Q: What does a learned potential, harmonic, on a structure that the potential relaxed and DFT didn't give for K6MgSi8 (potassium magnesium silicide) [Pa-3, no. 205]?
A: The MLIP ratio of the top to the bottom of the first phonon gap (1 if gapless) is 1.09, the zero-point energy from a machine-learned potential is 33.4 meV atom⁻¹ and the harmonic lattice entropy at 298 K from ML force field phonons is 538 J/(mol K).

Q: What does DFT (r2SCAN) give for K2BaYF8 (potassium barium yttrium fluoride) [I-4m2, no. 119]?
A: The energy above the hull (EAH) is 76 meV atom⁻¹, the energy of cohesion is 4.74 eV atom⁻¹, the D(EF) is 0.67 per eV per atom, the bare Sommerfeld coefficient is 18.8 mJ/(mol K²) and the density is 3.61 g/cc.

Q: What does DFT (r2SCAN) give for intermetallic PdCu2Au [Fm-3m, no. 225]?
A: The energy above the hull (EAH) is 14 meV atom⁻¹, the energy of cohesion is 3.95 eV atom⁻¹, the D(EF) is 0.28 per eV per atom, the bare Sommerfeld coefficient is 2.68 mJ/(mol K²), the density is 12.95 g/cc and the formation enthalpy with spin-orbit coupling is -0.134 eV atom⁻¹.

Task: estimate the PBEsol+DMFT result for Na2ScRuO6 (sodium scandium ruthenium oxide) [I4/mmm, no. 139].
Answer: γel 10.34 mJ/(mol K²)

Q: What does PBEsol+DMFT give for HfNbInC (hafnium niobium indium carbide) [P-3m1, no. 164]?
A: The γel is 2.292 mJ/(mol K²).

Q: What does PBEsol+DMFT give for TaW4MoAs6 (tantalum tungsten molybdenum arsenide) [P3m1, no. 156]?
A: The γel is 30.61 mJ/(mol K²).

Q: What does DFT (r2SCAN) give for Cs3Ag2ZnF9 [P4/mmm]?
A: The energy above the hull (EAH) is 23 meV atom⁻¹, the energy of cohesion is 3.44 eV atom⁻¹, the D(EF) is 0.23 per eV per atom, the bare Sommerfeld coefficient is 8.1 mJ/(mol K²) and the density is 5.68 g/cc.

Task: estimate the DFT (r2SCAN) result for Zr3Pd4P3 (zirconium palladium phosphide) [Pnma, no. 62].
Answer: energy above the hull (EAH) 0.0 meV atom⁻¹, energy of cohesion 5.48 eV atom⁻¹, D(EF) 0.47 per eV per atom, bare Sommerfeld coefficient 11.0 mJ/(mol K²) and density 8.32 g/cc

Q: What does DFT (r2SCAN) give for intermetallic BaMgPt2Al [I-4m2, no. 119]?
A: The energy above the hull (EAH) is 23 meV atom⁻¹, the energy of cohesion is 4.64 eV atom⁻¹, the D(EF) is 0.43 per eV per atom, the bare Sommerfeld coefficient is 5.10 mJ/(mol K²), the density is 8.84 g/cc and the formation enthalpy with spin-orbit coupling is -0.869 eV atom⁻¹.

Task: estimate the DFT (r2SCAN) result for intermetallic Sr3Ni4In4 [I-43m, no. 217].
Answer: energy above the hull (EAH) 43 meV atom⁻¹, energy of cohesion 3.39 eV atom⁻¹, D(EF) 0.57 per eV per atom, bare Sommerfeld coefficient 14.9 mJ/(mol K²) and density 6.41 g/cc

Q: What does DFT (r2SCAN) give for intermetallic Sr4Au3Bi [I4/mmm, no. 139]?
A: The energy above the hull (EAH) is 80 meV atom⁻¹, the energy of cohesion is 3.31 eV atom⁻¹, the D(EF) is 0.53 per eV per atom, the bare Sommerfeld coefficient is 10.08 mJ/(mol K²), the density is 8.04 g/cc and the formation enthalpy with spin-orbit coupling is -0.828 eV atom⁻¹.

Q: What does r2SCAN+rVV10 give for Rb4OBr2 [I4/mmm, no. 139]?
A: The CV,m at 50 K is 114.1 J/(mol K), the CV,m at 100 K is 146.3 J/(mol K), the CV,m at 200 K is 164.5 J/(mol K), the CV,m at 298 K is 170.1 J/(mol K), the CV,m at 600 K is 173.6 J/(mol K) and the CV,m at 1000 K is 174.3 J/(mol K).

Task: estimate the r2SCAN+DMFT at 600 K with a fixed double counting result for HfNiSi (hafnium nickel silicide) [Pnma, no. 62] (double counting: fixed, bands: r2scan, kelvin: 600).
Answer: percentage of magnetic-ion-derived states at the poorer edge of the DMFT gap Eg, reported as 0 if Eg is zero or set by a wide band 0.00 % and electronic heat capacity coefficient by DMFT 0.9 mJ/(mol K²)

Q: What does DFT (r2SCAN) give for intermetallic Ca2CuAu2 [Immm, no. 71]?
A: The energy above the hull (EAH) is 82 meV atom⁻¹, the energy of cohesion is 3.58 eV atom⁻¹, the D(EF) is 0.39 per eV per atom, the bare Sommerfeld coefficient is 4.60 mJ/(mol K²), the density is 8.05 g/cc and the formation enthalpy with spin-orbit coupling is -0.611 eV atom⁻¹.

Task: estimate the r2SCAN+U result for Y2FeRuO7 (yttrium iron ruthenium oxide) [Imma, no. 74].
Answer: energy above the hull (EAH) 0.0 meV atom⁻¹, D(EF) 0.008 per eV per atom, bare Sommerfeld coefficient 0.21 mJ/(mol K²) and density 5.70 g/cc

Task: estimate the DFT (r2SCAN) result for ZnLaSbO [P4/nmm, no. 129].
Answer: vibrational entropy S_vib at T = 50 K 20.4 J/(mol K), vibrational entropy S_vib at T = 100 K 54.4 J/(mol K), vibrational entropy S_vib at T = 200 K 106.8 J/(mol K), vibrational entropy S_vib at T = 298 K 142.4 J/(mol K), vibrational entropy S_vib at T = 600 K 209.2 J/(mol K) and vibrational entropy S_vib at T = 1000 K 259.6 J/(mol K)

Q: What does PBEsol+DMFT give for intermetallic TiTaNbAl5 [P4/mmm, no. 123]?
A: The γel is 7.024 mJ/(mol K²).

Task: estimate the DFT (r2SCAN) result for intermetallic NbCuGa2 [P4/mmm, no. 123].
Answer: CV,m at 50 K 25.6 J/(mol K), CV,m at 100 K 63.6 J/(mol K), CV,m at 200 K 88.0 J/(mol K), CV,m at 298 K 94.0 J/(mol K), CV,m at 600 K 98.4 J/(mol K) and CV,m at 1000 K 99.2 J/(mol K)

Q: What does DFT (r2SCAN) give for Ba3Ga3NbSi2O14 [P321]?
A: The vibrational entropy S_vib at T = 50 K is 41 J/(mol K), the vibrational entropy S_vib at T = 100 K is 138 J/(mol K), the vibrational entropy S_vib at T = 200 K is 324 J/(mol K), the vibrational entropy S_vib at T = 298 K is 476 J/(mol K), the vibrational entropy S_vib at T = 600 K is 810 J/(mol K) and the vibrational entropy S_vib at T = 1000 K is 1086 J/(mol K).

Q: What does DFT (r2SCAN) give for intermetallic Ni3Pd4 [C2/m, no. 12]?
A: The energy above the hull (EAH) is 50 meV atom⁻¹, the energy of cohesion is 4.30 eV atom⁻¹, the D(EF) is 1.01 per eV per atom, the bare Sommerfeld coefficient is 16.59 mJ/(mol K²) and the density is 10.73 g/cc.

Q: What does DFT (r2SCAN) give for Pd4AuBi2 [C2/m]?
A: The energy above the hull (EAH) is 23 meV atom⁻¹, the energy of cohesion is 3.70 eV atom⁻¹, the D(EF) is 0.45 per eV per atom, the bare Sommerfeld coefficient is 7.42 mJ/(mol K²), the density is 13.08 g/cc and the formation enthalpy with spin-orbit coupling is -0.150 eV atom⁻¹.

Q: What does DFT (r2SCAN) give for intermetallic LaRh5 [Imma, no. 74]?
A: The energy above the hull (EAH) is 26 meV atom⁻¹, the energy of cohesion is 5.53 eV atom⁻¹, the D(EF) is 1.16 per eV per atom, the bare Sommerfeld coefficient is 16.50 mJ/(mol K²) and the density is 10.45 g/cc.

Task: estimate the DFT (r2SCAN) result for Sc3N2 (scandium nitride) [P-3m1, no. 164].
Answer: CV,m at 50 K 6.0 J/(mol K), CV,m at 100 K 32.0 J/(mol K), CV,m at 200 K 77.0 J/(mol K), CV,m at 298 K 98.5 J/(mol K), CV,m at 600 K 117.0 J/(mol K) and CV,m at 1000 K 122.0 J/(mol K)

Task: estimate the DFT (r2SCAN) result for Mg2Pt9Cu [P4/mmm].
Answer: energy above the hull (EAH) 0.0 meV atom⁻¹, energy of cohesion 5.33 eV atom⁻¹, D(EF) 0.85 per eV per atom, bare Sommerfeld coefficient 24.1 mJ/(mol K²), density 17.32 g/cc and formation enthalpy with spin-orbit coupling -0.440 eV atom⁻¹

Task: estimate the PBEsol+DMFT result for NiIr3Ga4 [Im-3m].
Answer: γel 10.248 mJ/(mol K²)

Q: What does DFT (r2SCAN) give for Nb2WB2 (niobium tungsten boride) [P4/mbm, no. 127]?
A: The energy above the hull (EAH) is 0.0 meV atom⁻¹, the energy of cohesion is 7.33 eV atom⁻¹, the D(EF) is 0.25 per eV per atom, the bare Sommerfeld coefficient is 2.95 mJ/(mol K²), the density is 10.6 g/cc and the formation enthalpy with spin-orbit coupling is -0.682 eV atom⁻¹.

Q: What does DFT (r2SCAN) give for intermetallic Hf2FeIr [P4/mmm, no. 123]?
A: The energy above the hull (EAH) is 54 meV atom⁻¹, the energy of cohesion is 6.74 eV atom⁻¹, the D(EF) is 0.44 per eV per atom, the bare Sommerfeld coefficient is 4.16 mJ/(mol K²), the density is 15.17 g/cc and the formation enthalpy with spin-orbit coupling is -0.617 eV atom⁻¹.

Q: What does DFT (r2SCAN) give for ScRhIrZn [Pmmm]?
A: The energy above the hull (EAH) is 31 meV atom⁻¹, the energy of cohesion is 5.28 eV atom⁻¹, the D(EF) is 0.36 per eV per atom, the bare Sommerfeld coefficient is 3.40 mJ/(mol K²), the density is 11.37 g/cc and the formation enthalpy with spin-orbit coupling is -0.745 eV atom⁻¹.

Task: estimate the PET-MAD, harmonic, on a structure that the potential relaxed and DFT didn't result for Al4Ge3 (aluminum germanide) [P-4m2, no. 115].
Answer: MLIP ratio of the top to the bottom of the first phonon gap (1 if gapless) 1, zero-point energy from a machine-learned potential 37.1 meV atom⁻¹ and harmonic lattice entropy at 298 K from ML force field phonons 207.9 J/(mol K)

Q: What does PBEsol+DMFT give for intermetallic Nb2Ir3Co3 [P-6m2, no. 187]?
A: The γel is 20.440 mJ/(mol K²).

Task: estimate the DFT (r2SCAN) result for intermetallic Sc4Ag2InAl [R-3m, no. 166].
Answer: energy above the hull (EAH) 10 meV atom⁻¹, energy of cohesion 3.88 eV atom⁻¹, D(EF) 0.60 per eV per atom, bare Sommerfeld coefficient 11.36 mJ/(mol K²) and density 5.41 g/cc

Task: estimate the PBEsol+DMFT result for CaCuCl6 (calcium copper chloride) [R-3, no. 148].
Answer: γel 20.496 mJ/(mol K²)